Computed values

InGeO$_3$ (P$\bar{3}$1m, trigonal), for T = 600 K / DFT-r2SCAN / lattice thermal conductivity: 9.1 W/(m K) / isotopically pure lattice thermal conductivity: 9.1 W/(m K) / lattice thermal conductivity in 100 nm grains: 4.8 W/(m K) / lattice thermal diffusivity: 3.5 mm²/s / isochoric heat capacity: 2.63 MJ/(m³ K) / heat capacity weighted anharmonic linewidth percent of frequency: 2.7
ordered W$_{0.5}$Mo$_{0.5}$S$_2$ (P$\bar{6}$m2, hexagonal) / r2SCAN+rVV10 / hole mass (in the ab plane): 0.67 m_e / hole mass (along c): 0.88 m_e